Simulation summary

In1 S3 Sc1 Zn1 (No. 63)
functional: DFT-r2SCAN
B/G ratio: 2.32
speed of longitudinal sound waves: 3.77 km/s
shear wave velocity: 1.97 km/s
mean sound speed: 2.21 km/s
T_Debye: 233 K
amorphous limit of the lattice thermal conductivity: 0.54 W/m·K

Fe3Al2Si3O12 (Cc)
functional: r²SCAN+U
B/G ratio: 1.86
speed of longitudinal sound waves: 8.46 km/s
shear wave velocity: 4.73 km/s
mean sound speed: 5.27 km/s
T_Debye: 738 K
amorphous limit of the lattice thermal conductivity: 2.2 W/m·K
experimental value: Fe3Al2Si3O12 (almandine (garnet), Ia-3d): longitudinal speed of sound 8.42 km/s; Fe3Al2Si3O12 (almandine, Ia-3d): transverse speed of sound 4.68 km/s (298 K, Voigt-Reuss-Hill average)

Mg1 Se5 Sn4 (No. 166)
functional: r²SCAN+rVV10
remark: metallic, and in good metals electrons carry most of the heat
B/G ratio: 1.89
speed of longitudinal sound waves: 4.13 km/s
shear wave velocity: 2.30 km/s
mean sound speed: 2.56 km/s
T_Debye: 258 K
amorphous limit of the lattice thermal conductivity: 0.56 W/m·K

Ba2 Cr1 O6 Y1 (No. 225)
functional: r²SCAN+U
B/G ratio: 3.49
speed of longitudinal sound waves: 5.82 km/s
shear wave velocity: 2.65 km/s
mean sound speed: 2.99 km/s
T_Debye: 370 K
amorphous limit of the lattice thermal conductivity: 1.1 W/m·K

Ag2 F6 Pd1 (No. 162)
functional: DFT-r2SCAN
B/G ratio: 6.97
speed of longitudinal sound waves: 4.01 km/s
shear wave velocity: 1.39 km/s
T_Debye: 194 K
amorphous limit of the lattice thermal conductivity: 0.64 W/m·K

Hg3CdS4 (I-42m)
functional: r²SCAN+rVV10
B/G ratio: 4.52
speed of longitudinal sound waves: 3.42 km/s
shear wave velocity: 1.41 km/s
mean sound speed: 1.60 km/s
T_Debye: 162 K
amorphous limit of the lattice thermal conductivity: 0.40 W/m·K

As4 Ce1 Sr2 Th1 (No. 10)
functional: r²SCAN+rVV10
B/G ratio: 1.61
speed of longitudinal sound waves: 4.36 km/s
shear wave velocity: 2.54 km/s
mean sound speed: 2.82 km/s
T_Debye: 274 K
amorphous limit of the lattice thermal conductivity: 0.56 W/m·K

MgCuSi (P4/nmm)
functional: DFT-r2SCAN
remark: metallic, and in good metals electrons carry most of the heat
B/G ratio: 1.92
speed of longitudinal sound waves: 6.13 km/s
shear wave velocity: 3.40 km/s
mean sound speed: 3.78 km/s
T_Debye: 450 K
amorphous limit of the lattice thermal conductivity: 1.1 W/m·K

Al4 Ni3 Pt1 (No. 146)
functional: DFT-r2SCAN
remark: metallic, and in good metals electrons carry most of the heat
B/G ratio: 2.03
speed of longitudinal sound waves: 6.13 km/s
shear wave velocity: 3.34 km/s
mean sound speed: 3.73 km/s
T_Debye: 476 K
amorphous limit of the lattice thermal conductivity: 1.3 W/m·K

SrCa4Zn (P4/mmm)
functional: DFT-r2SCAN
remark: metallic, and in good metals electrons carry most of the heat
B/G ratio: 1.73
speed of longitudinal sound waves: 3.92 km/s
shear wave velocity: 2.24 km/s
mean sound speed: 2.49 km/s
T_Debye: 219 K
amorphous limit of the lattice thermal conductivity: 0.41 W/m·K

Ga5 Mg3 (No. 63)
functional: DFT-r2SCAN
remark: metallic, and in good metals electrons carry most of the heat
B/G ratio: 2.30
speed of longitudinal sound waves: 4.39 km/s
shear wave velocity: 2.30 km/s
mean sound speed: 2.58 km/s
T_Debye: 287 K
amorphous limit of the lattice thermal conductivity: 0.70 W/m·K

Hg2Ta2O7 (Fd-3m)
functional: DFT-r2SCAN
B/G ratio: 2.15
speed of longitudinal sound waves: 5.33 km/s
shear wave velocity: 2.86 km/s
mean sound speed: 3.19 km/s
T_Debye: 403 K
amorphous limit of the lattice thermal conductivity: 1.1 W/m·K

Ba2Au3Zn4Sn (P-4m2)
functional: DFT-r2SCAN
remark: metallic, and in good metals electrons carry most of the heat
B/G ratio: 3.80
speed of longitudinal sound waves: 3.07 km/s
shear wave velocity: 1.35 km/s
mean sound speed: 1.53 km/s
T_Debye: 159 K
amorphous limit of the lattice thermal conductivity: 0.39 W/m·K

Ag3Bi3GeS8 (R-3m)
functional: DFT-r2SCAN
B/G ratio: 2.95
speed of longitudinal sound waves: 3.80 km/s
shear wave velocity: 1.83 km/s
mean sound speed: 2.06 km/s
T_Debye: 216 K
amorphous limit of the lattice thermal conductivity: 0.51 W/m·K

MnNi9Ga2 (P4/mmm)
functional: DFT-r2SCAN
remark: metallic, and in good metals electrons carry most of the heat
B/G ratio: 2.13
speed of longitudinal sound waves: 5.93 km/s
shear wave velocity: 3.19 km/s
mean sound speed: 3.56 km/s
T_Debye: 475 K
amorphous limit of the lattice thermal conductivity: 1.4 W/m·K

LaMg2Au2Sn2 (R-3m)
functional: DFT-r2SCAN
remark: metallic, and in good metals electrons carry most of the heat
B/G ratio: 2.70
speed of longitudinal sound waves: 3.60 km/s
shear wave velocity: 1.79 km/s
mean sound speed: 2.01 km/s
T_Debye: 211 K
amorphous limit of the lattice thermal conductivity: 0.50 W/m·K